| Formula | Symmetry | Theory | Result |
|---|---|---|---|
| In3AlPSb3 | P3m1 | LDA | volume of the unit cell 240.5 Å³; number of formula units Z 1 |
| LiNbIrIn | F-43m | HSE12 | cell volume V (Z = 4) 249.0 Å³ |